When N on the S site in BaGeSiS<sub>4</sub> [#11] (Wyckoff position 4f (0.29, 0.5, 0.59)) is calculated with DD-RSH-CAM, the transition level above valence band (+1/-1) is 1.62 eV and the transition level below conduction band (+1/-1) is 2.38 eV.
We ran HSE06 on S on the Br site in PrOBr [#129] (remark: 4f levels left out) and found that its transition level above valence band (0/-1) is 1.87 eV and its transition level below conduction band (0/-1) is 3.66 eV.